GaAlSb<sub>2</sub> (Cm, No. 8)
functional: MACE-MPA-0 (machine-learned potential)
bulk modulus: 51 GPa

Ti2Nb7S (Amm2)
functional: r2SCAN
density: 7.44 g/cm³
energy above competing phases: 63 meV/atom
cohesive energy: 6.03 eV/atom
states at Fermi level: 1.13 per eV per atom

ZnTl<sub>2</sub>Se<sub>4</sub> (Fd-3m, No. 227)
functional: HSE06+D3
net moment: 0.00 μB/atom

SnMg<sub>2</sub>SSe<sub>2</sub> (I4mm, No. 107)
functional: PBEsol
remark: without LO-TO splitting
top optical phonon: 262 cm-1

Cs2CdSeSO6 (#160)
functional: SevenNet-l3i5+D3(BJ) (machine-learned potential)
bulk modulus: 36 GPa

CsBiAsF7 (P1)
functional: PBE0
calculated band gap: 6.47 eV

WKRbO<sub>4</sub> (Cmcm, No. 63)
functional: r2SCAN
electronic permittivity: 2.45
lowest optical vibration at Γ: 15 cm⁻¹
highest vibration at Γ, with the longitudinal shift: 947 cm⁻¹

MnPtF6 (R-3), transition: Néel
functional: r²SCAN+U fit to orders
Curie-Weiss temperature by the fit to orders: -24 K
magnon bandwidth by the fit to orders: 3 meV
magnon speed by the fit to orders: 1.6 km/s